First-principles data

vdW-DF-C09 gives β-ZrNCl a unit cell volume (hexagonal axes, Z = 6) of 306.9 Å³. PBEsol gives PdGaCl6 (P-1) a cell volume (Z = 1) of 167.5 Å³. r2SCAN gives Y4As3Bi (Cmmm) a volume of the conventional unit cell of 421.3 Å³ and a number of formula units Z of 2. r2SCAN+rVV10 predicts that V5GaC2 (P63/mmc) has a conventional cell volume (Z = 2) of 185.1 Å³. PBE+D3(BJ) gives AlSb (F-43m) a unit cell volume (8 atoms) of 233.7 Å³. r2SCAN gives La2Pt7Al12 (P-6) a cell volume (21 atoms) of 361.6 Å³. BLYP gives La4PdPSeS (P2/m) a cell volume V of 235.3 Å³, a number of formula units Z of 1 and a volume per atom of 29.42 Å³. HSE06 gives ordered AgBr0.5Cl0.5 (R-3m) a unit cell volume (hexagonal axes) of 280.6 Å³ and a number of atoms in the cell of 12. PET-OMat-S (machine-learned potential) gives GdSc4 (I4/mmm) a cell volume (10 atoms) of 261.0 Å³ and a volume per atom of 26.10 Å³. PBE predicts that chalcopyrite CuInSe2 (I-42d) has a unit cell volume (Z = 4) of 405.7 Å³. PET-MAD-S 1.6 (machine-learned potential) predicts that hcp Sc (P63/mmc) has a volume of the conventional unit cell of 50.46 Å³, a number of atoms in the cell of 2 and a volume per atom of 25.23 Å³. Vashishta (force field) gives beta-quartz SiO2 a unit cell volume (9 atoms) of 120.0 Å³ and a volume per atom of 13.33 Å³. PBE predicts that SrMgCuP2 (P3m1) has a unit cell volume of 106.6 Å³, a number of formula units Z of 1 and a volume per atom of 21.33 Å³. r2SCAN predicts that Hg5SeTe4 (I-4) has a unit cell volume of 684.6 Å³ and a number of atoms in the cell of 20. r2SCAN gives Ce3Pa2PuN6 (C2/m) a cell volume (Z = 2) of 380.9 Å³. HSE06 gives Li4Si2S5O (Cm) a cell volume V of 431.9 Å³ and a number of formula units Z of 2. r2SCAN predicts that CuAlOSe (P4/nmm) has a unit cell volume of 108.5 Å³ and a number of formula units Z of 2. PBE gives half-Heusler TiPtGe (F-43m) a cell volume of 216.4 Å³ and a number of atoms in the cell of 12. MACE-MPA-0 (machine-learned potential) gives NaLiTa2O6 (R3) a unit cell volume (hexagonal axes, 30 atoms) of 351.5 Å³. RPBE gives GdPdBi (F-43m) a unit cell volume of 321.1 Å³ and a number of atoms in the cell of 12. r2SCAN predicts that wolframite-type MnMoO4 has a cell volume of 134.0 Å³ and a number of formula units Z of 2. r2SCAN+rVV10 predicts that NaGdTeS (R3m) has a conventional cell volume (hexagonal axes) of 323.3 Å³, a number of formula units Z of 3 and a volume per atom of 26.94 Å³. PBEsol gives HfWSi (P3m1) a volume of the unit cell (3 atoms) of 52.16 Å³. r2SCAN+U+rVV10 gives Sr8Y4CuW3O24 (I4/mmm) a conventional cell volume of 1138 Å³ and a number of formula units Z of 2.